First-principles data

La2ZnMoO6 in P-1, #2 by r2SCAN+U -> mean Bader basin volume (La) 18.1 Å³, mean Bader basin volume (Zn) 8.4 Å³, mean Bader basin volume (Mo) 10.2 Å³, mean Bader basin volume (O) 12.3 Å³
Sc5ZrCo6 in Cmmm, #65 by DFT (r2SCAN) -> mean Bader basin volume (Sc) 10.7 Å³, mean Bader basin volume (Zr) 14.3 Å³, mean Bader basin volume (Co) 19.9 Å³
Ta4CoCu in P4/mcc by DFT (r2SCAN) -> mean Bader basin volume (Ta) 16.3 Å³, mean Bader basin volume (Co) 14.0 Å³, mean Bader basin volume (Cu) 14.7 Å³
Na2MgI2Br2 in Cmmm by r2SCAN+rVV10 -> mean Bader basin volume (Na) 9.7 Å³, mean Bader basin volume (Mg) 6.4 Å³, mean Bader basin volume (I) 51.6 Å³, mean Bader basin volume (Br) 41.7 Å³